Simulation summary

compound & symmetry & case & method & work function φ [eV] \\
\hline
Zr$_{5}$Al$_{3}$C & P6$_{3}$/mcm & (0001) slab, terminated by a half-occupied layer of Zr$_{2}$C, with Zr$_{3}$Al$_{3}$ beneath & DFT (r2SCAN) & 3.46 \\
SrGa$_{3}$(BO$_{3}$)$_{4}$ & R32 & (01$\bar{1}$2) slab, GaB-terminated, with 2 O beneath & DFT (r2SCAN) & 6.61 \\
BaSrNi$_{4}$Ge$_{2}$ & P$\bar{6}$m2 & (10$\bar{1}$0) slab, terminated by a half-occupied layer of BaNi$_{2}$, with 2 Ge beneath & DFT (r2SCAN) & 2.90 \\
MoFe$_{2}$ Laves phase & - & (10$\bar{1}$1) slab, terminated by 2 Fe, with Fe beneath & DFT (r2SCAN) & 4.18 \\
SrIr$_{2}$P$_{2}$ & P3$_{2}$21 & (0001) slab, P-terminated, with SrIr beneath & DFT (r2SCAN) & 3.58 \\
Zr$_{3}$Ru$_{4}$Sb & R$\bar{3}$m & (01$\bar{1}$2) slab, terminated by 2 Ru, with 2 Zr beneath & DFT (r2SCAN) & 3.93 \\
Fe$_{3}$AlSi$_{2}$ & P$\bar{3}$m1 & (11$\bar{2}$0) slab, spin-paired calculation & DFT (r2SCAN) & 4.81 \\
CuMn$_{2}$O$_{4}$ & I4$_{1}$/amd & (0 0 1) slab, terminated by 2 O, with 2 Mn beneath & DFT (r2SCAN) & 4.94 \\